First-principles data

At the PBEsol+DMFT level, titanium monoselenide (TiSe) [Pnma] shows a γ of 3.206 mJ/(mol K²).
According to r²SCAN+rVV10, Bi2Ge3Se6 [R3m] has an isochoric heat capacity CV at T = 50 K of 132 J/(mol K), an isochoric heat capacity CV at T = 100 K of 218 J/(mol K), an isochoric heat capacity CV at T = 200 K of 257 J/(mol K), an isochoric heat capacity CV at T = 298 K of 266 J/(mol K), an isochoric heat capacity CV at T = 600 K of 273 J/(mol K) and an isochoric heat capacity CV at T = 1000 K of 274 J/(mol K).
According to DFT-r2SCAN, GdYRh2Ga [Imm2] has a hull distance of 0.0 meV atom⁻¹, a cohesive energy of 5.26 eV atom⁻¹, an electronic density of states at the Fermi level N(EF) of 0.48 per eV per atom, a γ_band of 5.65 mJ/(mol K²) and a crystal density of 8.62 g/cc.
According to PBEsol+DMFT, FeB-type titanium monosilicide (TiSi) ((001) in-plane biaxial strain of -0.5%) has a γ of 1.388 mJ/(mol K²).
At the DFT-r2SCAN level, amorphous Ni54Si27Zr19 (remark: a learned potential made the glass) shows a density of states N(EF) of 0.54 per eV per atom and a bare electronic specific heat coefficient of 1.6 ×10⁻⁴ k_B/K per atom.
At the r²SCAN+rVV10 level, AsBiK2Zn2 [P-6m2] shows a hull distance of 53 meV atom⁻¹, a cohesive energy of 2.23 eV atom⁻¹, an electronic density of states at the Fermi level N(EF) of 0.04 per eV per atom, a γ_band of 0.60 mJ/(mol K²), a crystal density of 4.66 g/cc and a ΔEf with SOC of -0.418 eV atom⁻¹.
According to DFT-r2SCAN, Fe6Ge2N [P4/mmm] has a hull distance of 87 meV atom⁻¹, a cohesive energy of 4.51 eV atom⁻¹, an electronic density of states at the Fermi level N(EF) of 0.44 per eV per atom, a γ_band of 9.36 mJ/(mol K²) and a crystal density of 7.77 g/cc.
At the DFT-r2SCAN level, B2FLi6O6Rb [Pnma] shows a vibrational entropy at 50 K of 21 J/(mol K), a vibrational entropy at 100 K of 67 J/(mol K), a vibrational entropy at 200 K of 171 J/(mol K), a vibrational entropy at 298 K of 266 J/(mol K), a vibrational entropy at 600 K of 483 J/(mol K) and a vibrational entropy at 1000 K of 669 J/(mol K).
According to DFT-r2SCAN, Pt3Cd [Pm-3m] has a hull distance of 0.0 meV atom⁻¹, a cohesive energy of 4.77 eV atom⁻¹, an electronic density of states at the Fermi level N(EF) of 0.99 per eV per atom, a γ_band of 9.32 mJ/(mol K²), a crystal density of 18.05 g/cc and a ΔEf with SOC of -0.210 eV atom⁻¹.
According to PET-MAD, harmonic, at constant volume, on a structure that the potential relaxed and DFT didn't, InNSr [Cmcm] has a lattice specific heat Cv at 298 K (harmonic phonons, ML potential) of 66.9 J/(mol K).
At the PBEsol+DMFT level, Ag3Au4Pd [I4/mmm] ((001) in-plane biaxial strain of +2.4%) shows a γ of 5.352 mJ/(mol K²).
According to PBEsol+DMFT, CoNi4 [R-3m] (-1.2% uniaxial strain along [0001]) has a γ of 76.25 mJ/(mol K²).